Y$_{3}$AlO$_{6}$ [#36] by r2SCAN, harmonic => top of the phonon spectrum by r2SCAN 800 cm⁻¹, lowest phonon among the waves that double the cell (negative if imaginary) by r2SCAN 75 cm⁻¹, ratio of the lowest phonon gap's upper edge to its lower (1 if there is no gap) by r2SCAN 1.03, harmonic heat capacity per volume at 298 K by r2SCAN 2.412 MJ/(m³·K)